First-principles data

1. O1 Sr2 Te1 (P4/nmm, #129): r²SCAN M_tot per f.u. 0.00 μ_B